DFT results

* Zn2Co2N in P4/mmm, no. 123: r2SCAN+rVV10 density of electronic states g(E) within roughly 0.4 eV on either side of the Fermi level 0.554 states/eV per atom, DOS spin polarization near EF -38.92 %, largest atomic spin magnetic moment 0.882 μB